{"compound": "orthorhombic Sn2RhMg8", "space_group": "Immm, orthorhombic", "method": "r²SCAN", "interband ε2 at 3 eV": 16, "interband ε2 at 5 eV": 3.2}
{"compound": "orthorhombic ZrBaSe3", "space_group": "C222_1, orthorhombic", "method": "r²SCAN+rVV10", "interband ε2 at 3 eV": 6.2, "interband ε2 at 5 eV": 7.9}
{"compound": "orthorhombic Mo2WTi3B4", "space_group": "Amm2, orthorhombic", "system": "neutral N_i, 30-atom cell, from the pure elements", "method": "r²SCAN+SOC", "remark": "doubtful: it includes the strain energy of another functional's geometry", "formation energy E_f [eV]": -0.2}
{"compound": "CdInPS", "space_group": "R3m", "system": "Cd vacancy, in the growth that favours it most", "method": "r²SCAN+rVV10 with HSE06 band edges", "defect formation energy with EF halfway between the VBM and CBM [eV]": 2.22}